First-principles data

LDA gives monoclinic ordered Cs0.5Rb1.5TlAgTe2 [Pm] (fixed CsRb3Tl2In2Te4 cell) a computed minimum vertical band gap of 1.079 eV.
HSE06 predicts that BaHAt [P4/nmm] has a computed minimum vertical band gap of 3.495 eV and a mh* (harmonic average over directions) of 0.539 m_0.